First-principles data

Formula  Space group  Method  Result
tetragonal AgZn2GaSe4  I-42m  PET-OMat-S (machine-learned potential)  volume of the conventional unit cell 394.9 Å³; number of atoms in the cell 16
orthorhombic In3AlP2As2  Pmm2  PBEsol  cell volume V 202.6 Å³; number of formula units Z 1; volume per atom 25.33 Å³
tetragonal TaSiC2  P-4m2  PBE  unit cell volume (Z = 1) 50.19 Å³
orthorhombic Li2ScInTe4  Fdd2  HSE06  conventional cell volume 1679 Å³; number of atoms in the cell 64
bcc silver  -  r2SCAN  unit cell volume (2 atoms) 34.86 Å³; volume per atom 17.43 Å³
KICl2  R-3m  PBEsol  cell volume V (hexagonal axes, Z = 3) 376.4 Å³; volume per atom 31.37 Å³
Ga3AsTe3  R3m  PET-OMAD-S (machine-learned potential)  conventional cell volume (hexagonal axes) 557.2 Å³; number of formula units Z 3
monoclinic W2Mo2Se3Te5  Pm  PBE+D3(BJ)  cell volume 275.8 Å³; number of formula units Z 1
tetragonal NaAg8Al4  I4/mmm  r²SCAN+rVV10  volume of the conventional unit cell (Z = 2) 450.8 Å³
rhombohedral Sn4CdSTe4  R3m  r2SCAN  volume of the unit cell (hexagonal axes) 892.2 Å³; number of formula units Z 3
orthorhombic Ru2CuAl3  Cmmm  vdW-DF-C09  unit cell volume (12 atoms) 158.8 Å³; volume per atom 13.23 Å³
Cu2CdGeSe2Te2  P1  PBEsol  volume of the unit cell (Z = 1) 201.9 Å³
orthorhombic HfNb7N8  Cmmm  r2SCAN  unit-cell volume 347.4 Å³; number of atoms in the cell 32
rhombohedral Y2Sc3Se5  R-3m  r2SCAN  unit cell volume (hexagonal axes) 654.9 Å³; number of atoms in the cell 30
tetragonal Au2CrO4  I41/amd  r²SCAN+U  unit cell volume 472.1 Å³; number of atoms in the cell 28; volume per atom 16.86 Å³
orthorhombic Co2Ni3CuAl6  Pmm2  EAM (force field)  cell volume V 159.7 Å³; number of atoms in the cell 12; volume per atom 13.31 Å³
tetragonal Zr6In4AlGa  I4/mmm  HISS  cell volume (24 atoms) 498.4 Å³; volume per atom 20.77 Å³
tetragonal Pb4CdTe5  I4/mmm  GFN1-xTB (tight binding)  conventional cell volume (20 atoms) 600.8 Å³
trigonal Cd2HgS2Se  P3m1  Stillinger-Weber (force field)  unit cell volume 155.1 Å³; number of atoms in the cell 6; volume per atom 25.85 Å³
orthorhombic ordered Hg0.25Mg0.75Te  Pmm2  WC  unit cell volume 275.4 Å³; number of atoms in the cell 8; volume per atom 34.43 Å³
hexagonal PdPtSi  P-62m  r2SCAN  unit cell volume 129.7 Å³; number of formula units Z 3; volume per atom 14.41 Å³
orthorhombic Y2Ni2Ga  Immm  PBEsol  volume of the conventional unit cell 178.3 Å³; number of atoms in the cell 10
rhombohedral MgB2GeO6  R-3  PBEsol  volume of the unit cell (hexagonal axes, 30 atoms) 262.0 Å³
hexagonal Cs3LaTe2O9  P63/mmc  r2SCAN  unit-cell volume (30 atoms) 520.2 Å³
AuSn4  I41/a  r2SCAN  volume of the conventional unit cell 523.8 Å³; number of formula units Z 4
orthorhombic Sn3SeS2  Ama2  r2SCAN  volume of the conventional unit cell 641.5 Å³; number of atoms in the cell 24
MnOs2O6  P-31m  r²SCAN+U  unit cell volume (Z = 1) 101.4 Å³
orthorhombic Ba2Ce2O5  Pbam  r2SCAN  unit cell volume (Z = 2) 352.4 Å³
cubic ordered ZnTe0.25S0.75  P-43m  Stillinger-Weber (force field)  unit cell volume (8 atoms) 177.1 Å³
cubic ZrRhP  F-43m  r2SCAN  unit cell volume 211.7 Å³; number of atoms in the cell 12; volume per atom 17.64 Å³
orthorhombic PbSnSe2  Pmn21  r²SCANh  conventional cell volume 233.0 Å³; number of formula units Z 2
monoclinic Cu2ZrGeO6  C2/m  r2SCAN  conventional cell volume (40 atoms) 498.8 Å³; volume per atom 12.47 Å³